InSbS$_2$ [P4/mmm] was studied in MACE-MPA-0 (machine-learned potential), where its bulk modulus B$_0$ equals 57 GPa.
Within r²SCAN+rVV10, LiCuGa$_2$Se$_2$S$_2$ [C2] (remark: doubtful: it includes the strain energy of another functional's geometry) is found to have a formation enthalpy of -0.89 eV per atom.
An O-on-F antisite defect (O$_\text{F}$) in Mg$_2$(BO$_3$)F [Pnma] was studied in r²SCAN with HSE06 band edges (remark: further charges may be stable), where its no-phonon line energy for electron trapping by the defect in charge state 0 equals 4.38 eV, its Franck–Condon shift for electron capture at charge 0 equals 1.65 eV, its average phonon energy ⟨ħω⟩ for electron trapping at a defect of charge 0 equals 67 meV, its lower-bound Huang-Rhys factor for capture of an electron by the defect with charge 0 equals 24.5, its classical barrier for electron capture by multiphonon emission at a center of charge 0 equals 1.12 eV and its peak emission energy E$_{em}$ for electron capture at charge 0 (if radiative) equals 2.73 eV.
silver americium bromide (AgAmBr$_6$) [C2/m] was studied in r²SCAN+rVV10, where its m$_e$* along [101] equals 5.4 m₀ and its electron mass 3° off the [10$\bar{1}$] direction equals 8.7 m₀.
Within DFT-r2SCAN, thorium uranium nitride (Th$_2$U$_2$N$_7$) [Fd$\bar{3}$m] is found to have an electric field gradient V$_{zz}$ at Th of -35.0 ×10²¹ V/m², a Th quadrupolar asymmetry parameter η$_Q$ of 0.00, a magnitude of C$_Q$(Th) of 2631 MHz and a highest Th NQR frequency of 789 MHz.
Within r²SCAN with HSE06 band edges, Sc on Mg's site in Mg3Al2Si3O12 [Ia-3d] is found to have a zero-phonon transition energy for hole capture by the q = 0 defect of 5.94 eV, an E$_{rel}$ (h⁺ capture at q = 0) of 1.15 eV, a ⟨ħω⟩ (h⁺ capture, initial q = 0) of 82 meV, a lower limit of the Huang-Rhys parameter for hole capture at q = 0 of 14.0 and an emission peak energy for radiative hole capture in charge state 0 of 4.78 eV.
SrCuSeF [P4/nmm] was studied in r²SCAN+D3(BJ), where its reciprocal of the direction-averaged inverse hole effective mass equals 0.762 m₀.
hexagonal Rb3Sb [P63/mmc] was studied in r²SCAN + SOC (remark: The undoped crystal's own electrons and holes change the coefficient by 10 μV/K or more up to 10¹⁹ per cm³ at 600 K and up to 10²⁰ at 900 K, and the second set's often at heavier doping and lower temperature too. Those values, of which some even have their sign reversed, hang on the gap, and on giving electrons and holes the same relaxation time. r2SCAN usually makes a gap too narrow. HSE06 gives these bands a gap of 0.59 eV), where its thermopower S (undoped, T = 300 K) equals -614 μV/K, its thermopower S (undoped, T = 600 K) equals -301 μV/K and its thermopower S (undoped, T = 900 K) equals -214 μV/K.
Within r²SCAN with HSE06 band edges, interstitial Cu in delafossite YCuO2 [R-3m] (in the growth that favours it most) is found to have a defect formation energy at the valence band maximum (q = +1) of 0.00 eV, a defect formation energy at the valence band maximum (q = 0) of 2.52 eV and a defect formation energy at the valence band maximum (q = -1) of 5.37 eV.
Within PBEsol+SOC, TbAgTe2 [P-421m] (remark: not the ground state) is found to have a calculated electronic band gap of 0.00 eV.
An In vacancy defect (Vac$_\text{In}$) in strontium indium selenide (SrIn$_2$Se$_4$) [Fddd] (Wyck. 32h, x/a = 0.09, y/b = 0.0, z/c = 0.95) was studied in r²SCAN+rVV10 with HSE06 band edges (remark: further charges may be stable), where its (+/-) CTL above the VBM equals 1.11 eV, its (+/-) CTL below the CBM equals 1.44 eV, its (2-/3-) CTL above the VBM equals 1.84 eV and its (2-/3-) CTL below the CBM equals 0.71 eV.
EuPdTeO$_6$ [P312] was studied in DFT-r2SCAN, where its partial DOS of Eu 5d states at E$_F$ per eV and Eu atom equals 0.042, its partial DOS of Eu 4f states at E$_F$ per eV and Eu atom equals 2.31, its partial DOS of Pd 4d states at E$_F$ per eV and Pd atom equals 0.65, its partial DOS of Te 5s states at E$_F$ per eV and Te atom equals 0.003, its partial DOS of Te 5p states at E$_F$ per eV and Te atom equals 0.018 and its partial DOS of O 2p states at E$_F$ per eV and O atom equals 0.14.
potassium manganese fluoride (K$_4$Mn$_3$F$_{12}$) [I4$_1$/amd] was studied in DFT-HSE06, where its calculated smallest direct gap equals 3.01 eV.
Within DFT-r2SCAN, NiAuAl4 [P4/mmm] is found to have a bulk resistivity times mean free path along the axis where the product is largest of 11.9 ×10⁻¹⁶ Ω m².
amorphous Zr$_{62}$Si$_{38}$ was studied in DFT-r2SCAN (remark: a learned potential made the glass), where its harmonic phonon specific heat at 100 K equals 0.202 kJ/(kg K), its harmonic phonon specific heat at 150 K equals 0.269 kJ/(kg K), its harmonic phonon specific heat at 200 K equals 0.305 kJ/(kg K), its harmonic phonon specific heat at 250 K equals 0.326 kJ/(kg K), its harmonic phonon specific heat at 300 K equals 0.338 kJ/(kg K) and its harmonic phonon specific heat at 400 K equals 0.352 kJ/(kg K).
Within DFT-r2SCAN, Ba$_3$MgRuIrO$_9$ [P$\bar{3}$m1] is found to have a site-averaged Ru spin moment (incl. induced contributions) of 2.71 μ_B and a site-averaged Ir spin moment (incl. induced contributions) of 1.68 μ_B.
ErHSe [P$\bar{6}$m2] was studied in DFT-r2SCAN, where its electric field gradient V$_{zz}$ at H equals -0.50 ×10²¹ V/m², its H quadrupolar asymmetry parameter η$_Q$ equals 0.00, its magnitude of C$_Q$(H) equals 0.035 MHz, its highest H NQR frequency equals 0.026 MHz, its electric field gradient V$_{zz}$ at Se equals 4.86 ×10²¹ V/m² and its Se quadrupolar asymmetry parameter η$_Q$ equals 0.00.
Within DFT-r2SCAN, La12Fe5C15 [P-62m] is found to have a mean atoms-in-molecules (AIM) basin volume for La of 21.9 Å³, a mean atoms-in-molecules (AIM) basin volume for Fe of 14.9 Å³ and a mean atoms-in-molecules (AIM) basin volume for C of 15.0 Å³.
GdYH$_2$I$_4$ [P$\bar{6}$m2] was studied in r²SCAN+rVV10, where its formation enthalpy equals -1.39 eV per atom.
Within r²SCAN+U, calcium copper fluoride (Ca$_2$CuF$_6$) [P4$_2$/mnm] is found to have a m(Cu) of 0.83 μ_B.
Within DFT-r2SCAN, intermetallic Au$_2$ZnIn [P4mm] is found to have a nearest-neighbour bond length d(Au–Zn) of 2.67 Å and a nearest-neighbour bond length d(Au–In) of 2.70 Å.
Within DFT-r2SCAN, the S–O complex (S$_\text{P}$–O$_\text{P}$) in zinc-blende InP is found to have an E$_{rel}$ (lowest found at r = 5.91 Å, q = +2, zero at the nearest pair) of -0.09 eV.
intermetallic La$_5$Ni$_2$Ga [I4/mcm] was studied in DFT-r2SCAN, where its unscreened Drude plasma energy equals 2.10 eV, its minimum Drude plasma frequency over polarization directions equals 2.01 eV, its ħω of the lowest plasmon equals 11.10 eV, its Q$_{LSP}$ (−ε′/ε″) at 633 nm equals 0.37, its solar absorptance at zero transmittance equals 34 % and its fraction of daylight transmitted by a 10-nm-thick film equals 21 %.
barium zinc silicide (Ba$_3$Zn$_2$Si$_4$) [C2/m] was studied in DFT-r2SCAN, where its second-order elastic constant C$_{11}$ equals 96.2 GPa, its second-order elastic constant C$_{12}$ equals 27.6 GPa, its second-order elastic constant C$_{13}$ equals 28.5 GPa, its second-order elastic constant C$_{22}$ equals 112 GPa, its second-order elastic constant C$_{23}$ equals 25.2 GPa and its second-order elastic constant C$_{33}$ equals 110 GPa.